Simulation summary

Task: estimate the optB88-vdW result for MoSeTe (space group P-6m2) (+0.75% uniaxial strain along [1-100]).
Answer: E<sub>strained</sub> − E<sub>unstrained</sub> 0.493 meV/atom and uniaxial stress (tension positive) 0.922 GPa

Q: What does PBEsol+D3(BJ) give for zinc-blende ZnO (-1.5% uniaxial strain along [111])?
A: The E<sub>strained</sub> − E<sub>unstrained</sub> is 0.945 meV/atom and the uniaxial stress (tension positive) is -2.093 GPa.

Task: estimate the PET-OMat-S (machine-learned potential) result for 2H-carborundum (-0.8% biaxial strain in the (0001) plane).
Answer: E<sub>strained</sub> − E<sub>unstrained</sub> 2.509 meV/atom and mean in-plane stress σ<sub>∥</sub> (positive = tensile) -4.870 GPa

Q: What does DFT-PBEsol give for ordered Si<sub>0.5</sub>Ge<sub>0.5</sub> (space group Imm2) (-0.5% biaxial strain in the (010) plane)?
A: The E<sub>strained</sub> − E<sub>unstrained</sub> is 0.670 meV/atom and the mean in-plane stress σ<sub>∥</sub> (positive = tensile) is -0.936 GPa.

Q: What does DFT-PBEsol give for α-trimagnesium diantimonide (-1.5% uniaxial strain along [11-20])?
A: The E<sub>strained</sub> − E<sub>unstrained</sub> is 0.983 meV/atom and the uniaxial stress (tension positive) is -0.818 GPa.

Q: What does rev-vdW-DF2 give for InAlO<sub>3</sub> (space group R3m) (-1.5% biaxial strain in the (0001) plane)?
A: The E<sub>strained</sub> − E<sub>unstrained</sub> is 6.022 meV/atom and the mean in-plane stress σ<sub>∥</sub> (positive = tensile) is -5.593 GPa.

Task: estimate the PET-OMat-S+D3(BJ) (machine-learned potential) result for zinc-blende InP (space group F-43m) (+2% uniaxial strain along [111], other dimensions held).
Answer: E<sub>strained</sub> − E<sub>unstrained</sub> 3.647 meV/atom and uniaxial stress (tension positive) 2.296 GPa

Task: estimate the MACE-MPA-0 (machine-learned potential) result for hexagonal lanthanum oxysulphide (+1.6% biaxial strain in the (0001) plane).
Answer: E<sub>strained</sub> − E<sub>unstrained</sub> 4.767 meV/atom and mean in-plane stress σ<sub>∥</sub> (positive = tensile) 2.322 GPa

Task: estimate the PBEsol+D3 result for α-quartz SiO2 (space group P3121) (+1.2% uniaxial strain along [0001]).
Answer: E<sub>strained</sub> − E<sub>unstrained</sub> 0.648 meV/atom and uniaxial stress (tension positive) 1.505 GPa

Q: What does revPBE+D3 give for MgCdZnO3 (space group P3m1) (+4.5% uniaxial strain along [0001])?
A: The E<sub>strained</sub> − E<sub>unstrained</sub> is 13.60 meV/atom and the uniaxial stress (tension positive) is 7.409 GPa.

Q: What does MACE-MPA-0 (machine-learned potential) give for TiNbRu<sub>2</sub> (space group P4/mmm) (+2% biaxial strain in the (001) plane, other dimensions held)?
A: The E<sub>strained</sub> − E<sub>unstrained</sub> is 14.74 meV/atom and the mean in-plane stress σ<sub>∥</sub> (positive = tensile) is 7.245 GPa.

Task: estimate the MACE-MPA-0+D3(BJ) (machine-learned potential) result for tetragonal rutile tin(IV) oxide (-1% biaxial strain in the (001) plane).
Answer: E<sub>strained</sub> − E<sub>unstrained</sub> 2.170 meV/atom and mean in-plane stress σ<sub>∥</sub> (positive = tensile) -2.862 GPa

Task: estimate the DFT-PBEsol result for an isolated sheet of HfSeTe (+1.5% biaxial strain in its plane).
Answer: E<sub>strained</sub> − E<sub>unstrained</sub> 3.803 meV/atom and mean in-plane stress (σ<sub>xx</sub> + σ<sub>yy</sub>)/2 (negative in compression) 1.081 N/m

Q: What does DFT (LDA) give for KLaS<sub>2</sub> (potassium lanthanum sulfide) (space group R-3m) (+4.5% biaxial strain in the (0001) plane)?
A: The E<sub>strained</sub> − E<sub>unstrained</sub> is 31.64 meV/atom and the mean in-plane stress σ<sub>∥</sub> (positive = tensile) is 3.960 GPa.

Task: estimate the DFT-PBEsol result for ordered Mg<sub>0.5</sub>Zn<sub>0.5</sub>O (space group P-6m2) (-2% biaxial strain in the (0001) plane).
Answer: E<sub>strained</sub> − E<sub>unstrained</sub> 7.706 meV/atom and mean in-plane stress σ<sub>∥</sub> (positive = tensile) -5.580 GPa

Task: estimate the DFT-r2SCAN result for GaBAs<sub>2</sub> (space group P-4m2) (-1.2% biaxial strain in the (001) plane).
Answer: E<sub>strained</sub> − E<sub>unstrained</sub> 3.225 meV/atom and mean in-plane stress σ<sub>∥</sub> (positive = tensile) -2.421 GPa

Q: What does DFT (LDA) give for BaHgO<sub>2</sub> (space group R-3m) (-0.5% biaxial strain in the (0001) plane)?
A: The E<sub>strained</sub> − E<sub>unstrained</sub> is 0.244 meV/atom and the mean in-plane stress σ<sub>∥</sub> (positive = tensile) is -0.363 GPa.

Task: estimate the DFT-PBEsol result for ordered Ge<sub>0.25</sub>Si<sub>0.75</sub> (space group P-4m2) (+3% shear strain between [110] and [001]).
Answer: E<sub>strained</sub> − E<sub>unstrained</sub> 4.106 meV/atom and τ 2.116 GPa

Q: What does DFT-PBE give for zinc-blende gallium monoarsenide (+3% uniaxial strain along [001])?
A: The E<sub>strained</sub> − E<sub>unstrained</sub> is 5.002 meV/atom and the uniaxial stress (tension positive) is 2.245 GPa.

Task: estimate the CHGNet 0.3.0 (machine-learned potential) result for B2 LuAu (+1.5% biaxial strain in the (001) plane).
Answer: E<sub>strained</sub> − E<sub>unstrained</sub> 2.095 meV/atom and mean in-plane stress σ<sub>∥</sub> (positive = tensile) 1.031 GPa

Task: estimate the PET-MAD-S 1.6 (machine-learned potential) result for ordered AlP<sub>0.5</sub>As<sub>0.5</sub> (space group P3m1) (+3.6% biaxial strain in the (0001) plane).
Answer: E<sub>strained</sub> − E<sub>unstrained</sub> 29.21 meV/atom and mean in-plane stress σ<sub>∥</sub> (positive = tensile) 5.666 GPa

Q: What does DFT-PBEsol give for O3-NaScO<sub>2</sub> (space group R-3m) (+2% biaxial strain in the (0001) plane)?
A: The E<sub>strained</sub> − E<sub>unstrained</sub> is 8.802 meV/atom and the mean in-plane stress σ<sub>∥</sub> (positive = tensile) is 6.138 GPa.

Task: estimate the DFT-PBEsol result for Li<sub>2</sub>ZrN<sub>2</sub> (lithium zirconium nitride) (space group P-3m1) (+3% uniaxial strain along [11-20]).
Answer: E<sub>strained</sub> − E<sub>unstrained</sub> 8.660 meV/atom and uniaxial stress (tension positive) 9.369 GPa

Task: estimate the MACE-MPA-0 (machine-learned potential) result for cubic gallium monophosphide (-2% biaxial strain in the (111) plane).
Answer: E<sub>strained</sub> − E<sub>unstrained</sub> 8.652 meV/atom and mean in-plane stress σ<sub>∥</sub> (positive = tensile) -3.356 GPa

Q: What does PET-MAD-S 1.6 (machine-learned potential) give for cubic cadmium difluoride (-3% uniaxial strain along [001])?
A: The E<sub>strained</sub> − E<sub>unstrained</sub> is 5.748 meV/atom and the uniaxial stress (tension positive) is -4.789 GPa.

Q: What does PET-OMat-S (machine-learned potential) give for CaMg2Sb2 (space group P-3m1) (-1.5% biaxial strain in the (0001) plane)?
A: The E<sub>strained</sub> − E<sub>unstrained</sub> is 3.786 meV/atom and the mean in-plane stress σ<sub>∥</sub> (positive = tensile) is -1.428 GPa.

Task: estimate the GFN1-xTB (tight binding) result for ordered Ge<sub>0.375</sub>Si<sub>0.625</sub> (space group P3m1) (-2% biaxial strain in the (0001) plane).
Answer: E<sub>strained</sub> − E<sub>unstrained</sub> 10.40 meV/atom and mean in-plane stress σ<sub>∥</sub> (positive = tensile) -3.765 GPa

Task: estimate the PET-MAD-S 1.6 (machine-learned potential) result for InGaBi2 (space group R3m) (+0.8% biaxial strain in the (0001) plane).
Answer: E<sub>strained</sub> − E<sub>unstrained</sub> 1.091 meV/atom and mean in-plane stress σ<sub>∥</sub> (positive = tensile) 0.613 GPa

Task: estimate the PET-OMat-S+D3(BJ) (machine-learned potential) result for rock-salt ytterbium(II) selenide (space group Fm-3m) (+3% biaxial strain in the (001) plane, other dimensions held).
Answer: E<sub>strained</sub> − E<sub>unstrained</sub> 27.33 meV/atom and mean in-plane stress σ<sub>∥</sub> (positive = tensile) 6.137 GPa

Q: What does MEAM (force field) give for PtCu3 (space group Pm-3m) (+0.75% biaxial strain in the (111) plane)?
A: The E<sub>strained</sub> − E<sub>unstrained</sub> is 1.124 meV/atom and the mean in-plane stress σ<sub>∥</sub> (positive = tensile) is 1.849 GPa.

Task: estimate the PET-MAD-S 1.6 (machine-learned potential) result for rock-salt barium monotelluride (space group Fm-3m) (+1.5% uniaxial strain along [001], other dimensions held).
Answer: E<sub>strained</sub> − E<sub>unstrained</sub> 2.072 meV/atom and uniaxial stress (tension positive) 0.974 GPa

Task: estimate the CHGNet 0.3.0 (machine-learned potential) result for fcc metallic silver (+1.5% biaxial strain in the (001) plane, other dimensions held).
Answer: E<sub>strained</sub> − E<sub>unstrained</sub> 4.044 meV/atom and mean in-plane stress σ<sub>∥</sub> (positive = tensile) 2.392 GPa